Simulation summary

PET-OMat-S (machine-learned potential) run on tetragonal Rh₅InAl₄ (space group P4/mmm) finished: formation enthalpy = -0.94 eV atom⁻¹
LDA run on triclinic Hg₄Zn₄Se₃S₅ (space group P1) finished: atomic volume = 22.6 Å^3/atom
r²SCAN+rVV10 run on rhombohedral CH₃O₃PPb (space group R3̄) finished: 6s orbital population per Pb atom (occupied states) = 1.9, DOS-weighted average of E − E_VBM over occupied Pb 6s states = -4.72 eV, 6p orbital population per Pb atom (occupied states) = 0.9, DOS-weighted average of E − E_VBM over occupied Pb 6p states = -3.08 eV, 1s orbital population per H atom (occupied states) = 0.6, DOS-weighted average of E − E_VBM over occupied H 1s states = -4.58 eV
r²SCAN+rVV10 run on monoclinic Cs₂NaLi₃As₂ (space group Pm) finished: EFG V_zz (Na) = 2.48 ×10²¹ V/m², EFG asymmetry (Na) = 0.04, magnitude of C_Q(Na) = 6.24 MHz, highest-frequency Na NQR line = 3.12 MHz
HSE06 run on tetragonal LiZnBeAlO₄ (space group I4̄) finished: theoretical lowest direct bandgap = 5.76 eV
PBEsol run on orthorhombic Ga₈PAs₇ (space group Cmm2), neutral Ga vacancy (V_Ga) (site 3 of 4), 32-atom cell finished: theoretical largest spacing between adjacent energy levels near the Fermi level = 0.532 eV, theoretical electronic gap between occupied and empty levels = 0.000 eV
r²SCAN run on monoclinic Sr₂TiPbO₆ (space group C2/m) finished: formation enthalpy = -2.66 eV atom⁻¹
r²SCAN+rVV10 with HSE06 band edges run on rhombohedral Y₂Te₃ (space group R3̄m), Zr-on-Y substitution (Zr_Y) (remark: further charges may be stable) finished: no. of unpaired electrons for defect charge +1 = 0.00, no. of unpaired electrons for defect charge 0 = 1
HSE06 run on rhombohedral La₆IrO₁₂ (space group R3̄), +2% biaxial strain in the (0001) plane (remark: doubtful: the run may have ended in a false, metastable or unconverged electronic or spin state) finished: magnetic moment per atom = 0.05 μB per atom
r²SCAN run on orthorhombic BaIn₂O₄ (space group Pnma), at 600 K finished: wavenumber below which vibrational modes carry 50% of the heat current = 64 1/cm, wavenumber below which vibrational modes carry 90% of the heat current = 154 1/cm
HSE06 run on ullmannite-type IrSbSe (space group P2₁3) finished: theoretical electronic band gap = 1.91 eV
r²SCAN run on orthorhombic UMoC₂(102) surface (space group Pnma), U-terminated, with C, U and MoC₂ beneath finished: direction-averaged surface stress (tensile positive) = 1.9 N/m
r²SCAN with spin–orbit coupling run on triclinic Ca₄GeN₄ (space group P1̄) finished: SOC-induced valence-band spin splitting = 0.00 meV, valence-band spin-splitting coefficient α = 0.00 eV Å, SOC-induced conduction-band spin splitting = 0.00 meV, spin-splitting coefficient α_CB = 0.00 eV Å
HSE06 run on monoclinic CuTeBr (space group P2₁/c) finished: theoretical energy band gap of an isolated layer = 1.35 eV
r²SCAN+U run on trigonal TlFeNpO₆ (space group P3̄1c) finished: nearest-neighbour bond length d(Fe–O) = 2.03 angstrom, nearest-neighbour bond length d(Np–O) = 2.06 angstrom, nearest-neighbour bond length d(Tl–O) = 2.29 angstrom
HSE06 run on AlGa2NO7 (space group Cm) finished: theoretical electronic band gap = 4.29 eV
PBEsol run on tetragonal K₂MgBr₂I₂ (space group I4/mmm) finished: Hill shear modulus = 7.64 GPa, Young's modulus (Voigt–Reuss–Hill average) = 19.96 GPa, elastic stiffness constant C11 = 35.38 GPa, elastic stiffness constant C12 = 9.79 GPa, elastic stiffness constant C13 = 8.97 GPa, elastic stiffness constant C33 = 29.01 GPa
HSE06 run on cubic Y₂O₃ (space group Ia3̄), Si-Al pair (Si_Y–Al_Y) (remark: some electrons of Al_Y–Si_Y(-2) may be the host's own) finished: (-2/-1) defect level above the top of the valence band = 5.41 eV, (-2/-1) defect level below the bottom of the conduction band = 0.24 eV
PBE0 run on hexagonal AgAlO₂ (space group P6₃/mmc), +1.12% shear strain between [11-20] and [0001] finished: theoretical electronic band gap = 3.62 eV [expt.: unstrained AgAlO2 (β, cristobalite type): band gap = 2.95 eV]
r²SCAN with HSE06 band edges run on orthorhombic ScAlN₂ (space group Pmc2₁), C-on-N substitution (C_N), site 2a at 0 0.18 0.56, in the growth that favours it most finished: midgap formation energy = 1.06 eV
r²SCAN run on cubic GaAl₃As₄ (space group P4̄3m) finished: nearest-neighbour bond length d(Al–As) = 2.46 angstrom, nearest-neighbour bond length d(Ga–As) = 2.46 angstrom
r²SCAN run on monoclinic Ba₃Ag₂Sn₄ (space group C2/m) finished: unscreened Drude plasma frequency ħω_p = 2.43 eV, minimum unscreened plasma energy over polarizations = 1.28 eV, lowest bulk plasmon energy = 10.19 eV, total solar absorptance of an opaque surface = 57 %, VLT (10 nm film) = 35 %, spectral width of the hyperbolic regime = 0.00 eV
r²SCAN run on tetragonal Mn₂Co₂NiIrAl₂ (space group P4̄m2), iridium-193 Mössbauer spectra finished: Ir Mössbauer isomer shift with respect to iridium metal = 0.56 mm/s
r²SCAN+rVV10 run on monoclinic CsTlAgTe₂ (space group C2/m) finished: theoretical electronic band gap = 0.00 eV
r²SCAN+U+rVV10 run on triclinic RbCu₂HfCl₈ (space group P1̄) finished: E_above_hull = 45 meV/atom, calculated density = 3.56 g/cc, energy of formation including the spin-orbit interaction = -1.552 eV atom⁻¹
r²SCAN+U run on tetragonal CuCrTaO₆ (space group P4₂nm) finished: atomic volume = 10.3 Å^3/atom
r²SCAN+rVV10 run on tetragonal Tb₂AuSb₄ (space group P4̄m2) (remark: 4f moments left out) finished: magnetic moment per atom = 0.00 μB per atom
r²SCAN+U run on tetragonal Ca₃Mn₂Ge₃O₁₂ (space group I4₁/a) finished: max. atomic-sphere spin moment m_s = 3.38 μ_B, mean spin splitting ⟨ΔE_s⟩ of the filled bands (topmost 1 eV) = 0.018 eV, avg. spin splitting (CBM to CBM + 1 eV) = 0.014 eV
r²SCAN run on HfTiMoPt (space group F-43m) finished: theoretical fundamental gap including spin–orbit effects = 0.00 eV
r²SCAN+U run on trigonal Bi₂FeO₆ (space group P321) finished: calculated density = 8.14 g/cc, energy of formation including the spin-orbit interaction = -1.122 eV atom⁻¹
r²SCAN+U run on orthorhombic CrO (space group Cccm) finished: single-axis rms displacement u_rms (Cr, 298 K) = 0.079 angstrom, single-axis rms displacement u_rms (O, 298 K) = 0.080 angstrom
LDA run on monoclinic Ca₆Se₃Te₂S (space group C2/m) finished: atomic volume = 26.0 Å^3/atom